| Compound | Space group | Theory | Electron effective mass for density of states calculations [mₑ] | Conduction band effective density of states Nc at 300 K [cm⁻³] | Energy separation between the two lowest conduction bands [eV] | Effective mass (holes) [mₑ] | Hole DOS effective mass [mₑ] | NV (300 K) [cm⁻³] |
|---|---|---|---|---|---|---|---|---|
| Sr2PrSbO6 | #14 | r²SCAN | 0.60 | 1.2e+19 | 0.10 | 4.3 | 8.9 | 6.6e+20 |